DFT results

| Formula | Symmetry | Case | Method | Remark | Result |
|---|---|---|---|---|---|
| BaBAsO5 | P3121 | holes | HSE06+SOC | - | S at carrier concentration 1e+18 cm⁻³ and T = 300 K 687 μV K⁻¹; S at carrier concentration 1e+19 cm⁻³ and T = 300 K 488 μV K⁻¹; S at carrier concentration 1e+20 cm⁻³ and T = 300 K 291 μV K⁻¹; S at carrier concentration 1e+21 cm⁻³ and T = 300 K 86 μV K⁻¹ |
| trigonal Ba3TiSn2O9 | P-3m1, no. 164 | electrons in the conduction band | r2SCAN+SOC | - | S at carrier concentration 1e+18 cm⁻³ and T = 300 K -423 μV K⁻¹; S at carrier concentration 1e+19 cm⁻³ and T = 300 K -235 μV K⁻¹; S at carrier concentration 1e+20 cm⁻³ and T = 300 K -114 μV K⁻¹; S at carrier concentration 1e+21 cm⁻³ and T = 300 K -121 μV K⁻¹ |
| monoclinic Sr6TeSe2S3 | C2/m, no. 12 | electrons in the conduction band | r2SCAN+SOC | - | S at carrier concentration 1e+18 cm⁻³ and T = 300 K -492 μV K⁻¹; S at carrier concentration 1e+19 cm⁻³ and T = 300 K -296 μV K⁻¹; S at carrier concentration 1e+20 cm⁻³ and T = 300 K -123 μV K⁻¹; S at carrier concentration 1e+21 cm⁻³ and T = 300 K -26 μV K⁻¹ |
| SrHBr | P4/nmm | electrons | HSE06+SOC | - | S at carrier concentration 1e+18 cm⁻³ and T = 300 K -412 μV K⁻¹; S at carrier concentration 1e+19 cm⁻³ and T = 300 K -221 μV K⁻¹; S at carrier concentration 1e+20 cm⁻³ and T = 300 K -73 μV K⁻¹; S at carrier concentration 1e+21 cm⁻³ and T = 300 K -34 μV K⁻¹ |
| orthorhombic PbTi2O5 | Pmmn, no. 59 | electrons in the conduction band | r2SCAN+SOC | - | S at carrier concentration 1e+18 cm⁻³ and T = 300 K -637 μV K⁻¹; S at carrier concentration 1e+19 cm⁻³ and T = 300 K -439 μV K⁻¹; S at carrier concentration 1e+20 cm⁻³ and T = 300 K -242 μV K⁻¹; S at carrier concentration 1e+21 cm⁻³ and T = 300 K -65 μV K⁻¹ |
| monoclinic Cu2ZrTeSe2 | C2/m, no. 12 | electrons in the conduction band | HSE06+SOC | - | S at carrier concentration 1e+18 cm⁻³ and T = 300 K -476 μV K⁻¹; S at carrier concentration 1e+19 cm⁻³ and T = 300 K -281 μV K⁻¹; S at carrier concentration 1e+20 cm⁻³ and T = 300 K -114 μV K⁻¹; S at carrier concentration 1e+21 cm⁻³ and T = 300 K -10 μV K⁻¹ |
| monoclinic Sr2P2Se6 | P2_1/c, no. 14 | p-type transport | HSE06+SOC | - | S at carrier concentration 1e+18 cm⁻³ and T = 300 K 624 μV K⁻¹; S at carrier concentration 1e+19 cm⁻³ and T = 300 K 427 μV K⁻¹; S at carrier concentration 1e+20 cm⁻³ and T = 300 K 241 μV K⁻¹; S at carrier concentration 1e+21 cm⁻³ and T = 300 K 86 μV K⁻¹ |
| C6H4AgN5 | P-1 | holes | r2SCAN+SOC | The holes are so heavy that they may hop rather than move in bands, which the calculation assumes | S at carrier concentration 1e+18 cm⁻³ and T = 300 K 726 μV K⁻¹; S at carrier concentration 1e+19 cm⁻³ and T = 300 K 528 μV K⁻¹; S at carrier concentration 1e+20 cm⁻³ and T = 300 K 331 μV K⁻¹; S at carrier concentration 1e+21 cm⁻³ and T = 300 K 149 μV K⁻¹ |
| monoclinic CsAu(NH3) | C2/c, no. 15 | p-type transport | r2SCAN+SOC | The undoped crystal's own electrons and holes change the coefficient by 10 μV/K or more up to 10¹⁸ per cm³ at 900 K, and the second set's often at heavier doping and lower temperature too. Those values hang on the gap, and on giving electrons and holes the same relaxation time. r2SCAN usually makes a gap too narrow. HSE06 gives these bands a gap of 1.08 eV | S at carrier concentration 1e+18 cm⁻³ and T = 300 K 522 μV K⁻¹; S at carrier concentration 1e+19 cm⁻³ and T = 300 K 324 μV K⁻¹; S at carrier concentration 1e+20 cm⁻³ and T = 300 K 130 μV K⁻¹; S at carrier concentration 1e+21 cm⁻³ and T = 300 K 25 μV K⁻¹ |
| monoclinic CdBeTe2 | Cm, no. 8 | electrons in the conduction band | r2SCAN+SOC | - | S at carrier concentration 1e+18 cm⁻³ and T = 300 K -491 μV K⁻¹; S at carrier concentration 1e+19 cm⁻³ and T = 300 K -307 μV K⁻¹; S at carrier concentration 1e+20 cm⁻³ and T = 300 K -148 μV K⁻¹; S at carrier concentration 1e+21 cm⁻³ and T = 300 K -50 μV K⁻¹ |
| CaZnOSe | P63mc | electrons | r2SCAN+SOC | - | S at carrier concentration 1e+18 cm⁻³ and T = 300 K -308 μV K⁻¹; S at carrier concentration 1e+19 cm⁻³ and T = 300 K -132 μV K⁻¹; S at carrier concentration 1e+20 cm⁻³ and T = 300 K -35 μV K⁻¹ |
| hexagonal BiPO4 | P3_121, no. 152 | electrons in the conduction band | HSE06+SOC | - | S at carrier concentration 1e+18 cm⁻³ and T = 300 K -637 μV K⁻¹; S at carrier concentration 1e+19 cm⁻³ and T = 300 K -439 μV K⁻¹; S at carrier concentration 1e+20 cm⁻³ and T = 300 K -244 μV K⁻¹; S at carrier concentration 1e+21 cm⁻³ and T = 300 K -69 μV K⁻¹ |
| Ga3AlO6 | P-1 | electrons | r2SCAN+SOC | - | S at carrier concentration 1e+18 cm⁻³ and T = 300 K -341 μV K⁻¹; S at carrier concentration 1e+19 cm⁻³ and T = 300 K -158 μV K⁻¹; S at carrier concentration 1e+20 cm⁻³ and T = 300 K -44 μV K⁻¹ |
| monoclinic Mg2Si2AsP3 | C2, no. 5 | p-type transport | r2SCAN+SOC | - | S at carrier concentration 1e+18 cm⁻³ and T = 300 K 423 μV K⁻¹; S at carrier concentration 1e+19 cm⁻³ and T = 300 K 244 μV K⁻¹; S at carrier concentration 1e+20 cm⁻³ and T = 300 K 155 μV K⁻¹; S at carrier concentration 1e+21 cm⁻³ and T = 300 K 94 μV K⁻¹ |
| tetragonal Sc2Rh5GaB2 | P4/mbm, no. 127 | electrons in the conduction band | r2SCAN+SOC | The undoped crystal's own electrons and holes change the coefficient by 10 μV/K or more up to 10²¹ per cm³ at 300 K, up to 10²¹ at 600 K and up to 10²¹ at 900 K, and the second set's often at heavier doping and lower temperature too. Those values, of which some even have their sign reversed, hang on the overlap, and on giving electrons and holes the same relaxation time. r2SCAN can close a real gap. HSE06 gives these bands no gap | S at carrier concentration 1e+18 cm⁻³ and T = 300 K 23 μV K⁻¹; S at carrier concentration 1e+19 cm⁻³ and T = 300 K 23 μV K⁻¹; S at carrier concentration 1e+20 cm⁻³ and T = 300 K 23 μV K⁻¹; S at carrier concentration 1e+21 cm⁻³ and T = 300 K 27 μV K⁻¹ |
| cubic La3Cu3Sb4 | I-43d, no. 220 | p-type transport | r2SCAN+SOC | The undoped crystal's own electrons and holes change the coefficient by 10 μV/K or more up to 10¹⁹ per cm³ at 600 K and up to 10²⁰ at 900 K, and the second set's often at heavier doping and lower temperature too. Those values, of which some even have their sign reversed, hang on the gap, and on giving electrons and holes the same relaxation time. r2SCAN usually makes a gap too narrow. HSE06 gives these bands a gap of 0.40 eV | S at carrier concentration 1e+18 cm⁻³ and T = 300 K 540 μV K⁻¹; S at carrier concentration 1e+19 cm⁻³ and T = 300 K 352 μV K⁻¹; S at carrier concentration 1e+20 cm⁻³ and T = 300 K 166 μV K⁻¹; S at carrier concentration 1e+21 cm⁻³ and T = 300 K 46 μV K⁻¹ |
| chalcopyrite CuAlS2 | I-42d | holes | HSE06+SOC | - | S at carrier concentration 1e+18 cm⁻³ and T = 300 K 544 μV K⁻¹; S at carrier concentration 1e+19 cm⁻³ and T = 300 K 350 μV K⁻¹; S at carrier concentration 1e+20 cm⁻³ and T = 300 K 188 μV K⁻¹; S at carrier concentration 1e+21 cm⁻³ and T = 300 K 94 μV K⁻¹ |
| rhombohedral Ca2Pd3Ge | R-3m, no. 166 | electrons in the conduction band | r2SCAN+SOC | The undoped crystal's own electrons and holes change the coefficient by 10 μV/K or more up to 10²¹ per cm³ at 300 K, up to 10²¹ at 600 K and up to 10²¹ at 900 K, and the second set's often at heavier doping and lower temperature too. Those values hang on the overlap, and on giving electrons and holes the same relaxation time | S at carrier concentration 1e+18 cm⁻³ and T = 300 K -8 μV K⁻¹; S at carrier concentration 1e+19 cm⁻³ and T = 300 K -8 μV K⁻¹; S at carrier concentration 1e+20 cm⁻³ and T = 300 K -8 μV K⁻¹; S at carrier concentration 1e+21 cm⁻³ and T = 300 K -8 μV K⁻¹ |
| monoclinic YSc3S6 | P2_1/m, no. 11 | p-type transport | r2SCAN+SOC | The undoped crystal's own electrons and holes change the coefficient by 10 μV/K or more up to 10¹⁸ per cm³ at 900 K, and the second set's often at heavier doping and lower temperature too. Those values hang on the gap, and on giving electrons and holes the same relaxation time. r2SCAN usually makes a gap too narrow. HSE06 gives these bands a gap of 1.55 eV | S at carrier concentration 1e+18 cm⁻³ and T = 300 K 473 μV K⁻¹; S at carrier concentration 1e+19 cm⁻³ and T = 300 K 278 μV K⁻¹; S at carrier concentration 1e+20 cm⁻³ and T = 300 K 106 μV K⁻¹; S at carrier concentration 1e+21 cm⁻³ and T = 300 K 9 μV K⁻¹ |
| La2O2Te | I4/mmm | holes | HSE06+SOC | - | S at carrier concentration 1e+18 cm⁻³ and T = 300 K 481 μV K⁻¹; S at carrier concentration 1e+19 cm⁻³ and T = 300 K 291 μV K⁻¹; S at carrier concentration 1e+20 cm⁻³ and T = 300 K 166 μV K⁻¹; S at carrier concentration 1e+21 cm⁻³ and T = 300 K 90 μV K⁻¹ |
| triclinic Ag2CuPO4 | P1, no. 1 | p-type transport | HSE06+SOC | - | S at carrier concentration 1e+18 cm⁻³ and T = 300 K 662 μV K⁻¹; S at carrier concentration 1e+19 cm⁻³ and T = 300 K 464 μV K⁻¹; S at carrier concentration 1e+20 cm⁻³ and T = 300 K 272 μV K⁻¹; S at carrier concentration 1e+21 cm⁻³ and T = 300 K 107 μV K⁻¹ |
| monoclinic CuSnSbSe3 | P2_1/m, no. 11 | electrons in the conduction band | HSE06+SOC | - | S at carrier concentration 1e+18 cm⁻³ and T = 300 K -525 μV K⁻¹; S at carrier concentration 1e+19 cm⁻³ and T = 300 K -333 μV K⁻¹; S at carrier concentration 1e+20 cm⁻³ and T = 300 K -168 μV K⁻¹; S at carrier concentration 1e+21 cm⁻³ and T = 300 K -46 μV K⁻¹ |
| monoclinic K(HF)(H2PO4) | P2_1/c, no. 14 | p-type transport | HSE06+SOC | The holes are so heavy that they may hop rather than move in bands, which the calculation assumes | S at carrier concentration 1e+18 cm⁻³ and T = 300 K 838 μV K⁻¹; S at carrier concentration 1e+19 cm⁻³ and T = 300 K 640 μV K⁻¹; S at carrier concentration 1e+20 cm⁻³ and T = 300 K 441 μV K⁻¹; S at carrier concentration 1e+21 cm⁻³ and T = 300 K 240 μV K⁻¹ |
| tetragonal Al2TeS2 | I4_1md, no. 109 | p-type transport | r2SCAN+SOC | - | S at carrier concentration 1e+18 cm⁻³ and T = 300 K 708 μV K⁻¹; S at carrier concentration 1e+19 cm⁻³ and T = 300 K 510 μV K⁻¹; S at carrier concentration 1e+20 cm⁻³ and T = 300 K 312 μV K⁻¹; S at carrier concentration 1e+21 cm⁻³ and T = 300 K 115 μV K⁻¹ |
| monoclinic HgGeSe | C2/m, no. 12 | p-type transport | r2SCAN+SOC | The undoped crystal's own electrons and holes change the coefficient by 10 μV/K or more up to 10²⁰ per cm³ at 300 K, up to 10²⁰ at 600 K and up to 10²⁰ at 900 K, and the second set's often at heavier doping and lower temperature too. Those values, of which some even have their sign reversed, hang on the overlap, and on giving electrons and holes the same relaxation time. r2SCAN can close a real gap. HSE06 gives these bands no gap | S at carrier concentration 1e+18 cm⁻³ and T = 300 K -19 μV K⁻¹; S at carrier concentration 1e+19 cm⁻³ and T = 300 K -19 μV K⁻¹; S at carrier concentration 1e+20 cm⁻³ and T = 300 K -16 μV K⁻¹ |
| Ca3TeO6 | P21/c | electrons | HSE06+SOC | - | S at carrier concentration 1e+18 cm⁻³ and T = 300 K -415 μV K⁻¹; S at carrier concentration 1e+19 cm⁻³ and T = 300 K -223 μV K⁻¹; S at carrier concentration 1e+20 cm⁻³ and T = 300 K -73 μV K⁻¹; S at carrier concentration 1e+21 cm⁻³ and T = 300 K -36 μV K⁻¹ |
| tetragonal Al4C2SeS | I-4, no. 82 | electrons in the conduction band | r2SCAN+SOC | - | S at carrier concentration 1e+18 cm⁻³ and T = 300 K -353 μV K⁻¹; S at carrier concentration 1e+19 cm⁻³ and T = 300 K -169 μV K⁻¹; S at carrier concentration 1e+20 cm⁻³ and T = 300 K -61 μV K⁻¹ |
| La2N2S | C2/c | electrons | r2SCAN+SOC | The undoped crystal's own electrons and holes change the coefficient by 10 μV/K or more up to 10¹⁹ per cm³ at 900 K, and the second set's often at heavier doping and lower temperature too. Those values hang on the gap, and on giving electrons and holes the same relaxation time. r2SCAN usually makes a gap too narrow. HSE06 gives these bands a gap of 1.26 eV | S at carrier concentration 1e+18 cm⁻³ and T = 300 K -490 μV K⁻¹; S at carrier concentration 1e+19 cm⁻³ and T = 300 K -308 μV K⁻¹; S at carrier concentration 1e+20 cm⁻³ and T = 300 K -188 μV K⁻¹; S at carrier concentration 1e+21 cm⁻³ and T = 300 K -89 μV K⁻¹ |
| orthorhombic Ba2YInO5 | Cmc2_1, no. 36 | p-type transport | HSE06+SOC | The holes are so heavy that they may hop rather than move in bands, which the calculation assumes | S at carrier concentration 1e+18 cm⁻³ and T = 300 K 682 μV K⁻¹; S at carrier concentration 1e+19 cm⁻³ and T = 300 K 484 μV K⁻¹; S at carrier concentration 1e+20 cm⁻³ and T = 300 K 293 μV K⁻¹; S at carrier concentration 1e+21 cm⁻³ and T = 300 K 142 μV K⁻¹ |
| orthorhombic ordered ZnTe0.8S0.2 | Imm2, no. 44 | electrons in the conduction band | HSE06+SOC | - | S at carrier concentration 1e+18 cm⁻³ and T = 300 K -254 μV K⁻¹; S at carrier concentration 1e+19 cm⁻³ and T = 300 K -95 μV K⁻¹; S at carrier concentration 1e+20 cm⁻³ and T = 300 K -26 μV K⁻¹ |
| BaTiGe2O7 | C2 | holes | HSE06+SOC | - | S at carrier concentration 1e+18 cm⁻³ and T = 300 K 623 μV K⁻¹; S at carrier concentration 1e+19 cm⁻³ and T = 300 K 425 μV K⁻¹; S at carrier concentration 1e+20 cm⁻³ and T = 300 K 237 μV K⁻¹; S at carrier concentration 1e+21 cm⁻³ and T = 300 K 102 μV K⁻¹ |
| Hg2(H4TeO6)(H6TeO6)·2H2O | P-1 | electrons | r2SCAN+SOC | - | S at carrier concentration 1e+18 cm⁻³ and T = 300 K -594 μV K⁻¹; S at carrier concentration 1e+19 cm⁻³ and T = 300 K -397 μV K⁻¹; S at carrier concentration 1e+20 cm⁻³ and T = 300 K -207 μV K⁻¹; S at carrier concentration 1e+21 cm⁻³ and T = 300 K -50 μV K⁻¹ |